[r²SCAN with HSE06 band edges] ZrSr6O8 [Fm-3m], Zr self-interstitial (Zr_i): transition level below conduction band (+4/+3) = 1.88 eV, transition level above valence band (+2/0) = 4.45 eV, transition level below conduction band (+2/0) = 0.85 eV
[r²SCAN+rVV10 with HSE06 band edges] WO8P2 [C2/m], O self-interstitial (O_i): transition level below conduction band (+2/+1) = 3.17 eV, transition level above valence band (+1/0) = 1.24 eV, transition level below conduction band (+1/0) = 2.36 eV, transition level above valence band (0/-2) = 2.98 eV, transition level below conduction band (0/-2) = 0.61 eV
[r²SCAN with HSE06 band edges] TaBa3NaO6 [R-3c], N replacing O (N_O) (remark: further charges may be stable): transition level below conduction band (+3/+2) = 4.50 eV